{"formula": "Hf2ON2", "sg": "#139", "case": "p-type transport", "xc": "r²SCAN with spin–orbit coupling", "maximum power factor per unit relaxation time (PF/τ) at 300 K [×10¹⁰ W/(m K² s)]": 48, "maximum power factor per unit relaxation time (PF/τ) at 600 K [×10¹⁰ W/(m K² s)]": 91, "maximum power factor per unit relaxation time (PF/τ) at 900 K [×10¹⁰ W/(m K² s)]": 130}
{"formula": "Ag3AuIn8", "sg": "#221", "xc": "r2SCAN", "shear modulus μ [GPa]": 19.3, "elastic modulus [GPa]": 52.0, "Poisson's coefficient ν": 0.35, "ρ [g/cc]": 8.28, "bulk modulus under hydrostatic loading [GPa]": 57.4, "A^U": 0.27}
{"formula": "C6H16AuBF4N4", "sg": "#15", "xc": "HSE06", "calculated E_g [eV]": 2.87}
{"formula": "C30H10Eu4O26", "sg": "P-1", "xc": "r²SCAN+rVV10", "total magnetic moment per atom [μB/atom]": 0.17}